{"formula": "trigonal Al2GaIn3N6", "sg": "P3m1", "xc": "PET-MAD-S 1.6+D3(BJ) (machine-learned potential)", "volume of the conventional unit cell (24 atoms) [Å³]": 310.9}
{"formula": "InAuP2O6", "sg": "C2", "xc": "MACE-MPA-0+D3(BJ) (machine-learned potential)", "unit cell volume [Å³]": 292.3, "number of atoms in the cell": 20}
{"formula": "hexagonal AlB5N6", "sg": "P-62m", "xc": "GFN1-xTB (tight binding)", "unit cell volume (12 atoms) [Å³]": 122.8, "volume per atom [Å³]": 10.23}
{"formula": "orthorhombic RuNbB3", "sg": "Cmcm", "xc": "DFT (r2SCAN)", "unit-cell volume (20 atoms) [Å³]": 188.2}
{"formula": "rhombohedral Sn2Ge5C", "sg": "R3m", "xc": "HSE03", "volume of the conventional unit cell (hexagonal axes) [Å³]": 524.8, "number of formula units Z": 3}
{"formula": "monoclinic BiY4Te3", "sg": "P2/c", "xc": "DFT (PBEsol)", "cell volume [Å³]": 458.9, "number of formula units Z": 2, "volume per atom [Å³]": 28.68}
{"formula": "diopside (CaMgSi2O6)", "sg": "C2/c", "xc": "rev-vdW-DF2", "volume of the unit cell (40 atoms) [Å³]": 444.0}
{"formula": "tetragonal AuPt2Sc3", "sg": "P4/mmm", "xc": "hybrid DFT (HSE06)", "conventional cell volume (Z = 1) [Å³]": 110.1}
{"formula": "orthorhombic Cu2BaSi", "sg": "Pmmn", "xc": "mBEEF", "volume of the unit cell [Å³]": 168.4, "number of atoms in the cell": 8}
{"formula": "Ta2TiCN2", "sg": "P-6m2", "xc": "DFT (PBEsol)", "unit cell volume [Å³]": 63.05, "number of atoms in the cell": 6}
{"formula": "SnSiSe4", "sg": "P-1", "xc": "BEEF-vdW", "volume of the unit cell (6 atoms) [Å³]": 160.2}
{"formula": "monoclinic KO3Br", "sg": "P2_1/m", "xc": "vdW-DF2", "cell volume V [Å³]": 191.1, "number of atoms in the cell": 10}
{"formula": "hexagonal TaKSe2", "sg": "P6_3/mmc", "xc": "DFT (r2SCAN)", "cell volume V (8 atoms) [Å³]": 181.0, "volume per atom [Å³]": 22.63}
{"formula": "Th3N4", "sg": "R-3m", "xc": "hybrid DFT (HSE06)", "cell volume V (hexagonal axes, Z = 3) [Å³]": 352.6}
{"formula": "CsCl-type AuLi", "sg": "Pm-3m", "xc": "DFT (r2SCAN)", "unit cell volume [Å³]": 29.72, "number of formula units Z": 1, "volume per atom [Å³]": 14.86}
{"formula": "tetragonal PdU2C2", "sg": "I4/mmm", "xc": "MACE-MPA-0 (machine-learned potential)", "unit-cell volume [Å³]": 153.3, "number of formula units Z": 2}